Simulation summary

SrFe2IrO6(O2) (P-1) | r²SCAN+U | electrons per atom (filled shells, Fe 3d) 5.7 | band centre from the Fermi level (filled shells, Fe 3d) -6.39 eV | electrons per atom (filled shells, Ir 5d) 6.0 | band centre from the Fermi level (filled shells, Ir 5d) -5.39 eV | electrons per atom (filled shells, O 2p) 4.9 | band centre from the Fermi level (filled shells, O 2p) -3.85 eV